Calculations on Fe₂PdAl₂B₂ (#65) with DFT-PBEsol yield a longest Pd–neighbour distance in the first coordination sphere of 2.876 Å.